Computed values

We ran DFT-r2SCAN on V₂W₂Mo₃ (C2/m) and found that its elastic stiffness constant C46 is -19.3 GPa.
When a La₃ThH₈(111) slab (Pm3̄m) is calculated with DFT-r2SCAN, the vacuum work function is 2.48 eV.
We ran r²SCAN+D3(BJ) on InAl₂S₃ (C2/m) and found that its min. optical phonon freq. at Γ (imag. as negative) is 60.34 cm^-1.
When Cd(IO₃)F (P2₁2₁2₁) is calculated with DFT-r2SCAN, the electric field gradient Vzz at Cd is -2.37 ×10²¹ V/m², the quadrupole asymmetry parameter for cadmium is 0.22, the electric field gradient Vzz at I is -56.3 ×10²¹ V/m², the quadrupole asymmetry parameter for iodine is 0.06, the I NQCC (absolute value) is 937 MHz and the maximum iodine nuclear quadrupole resonance (NQR) frequency is 281 MHz.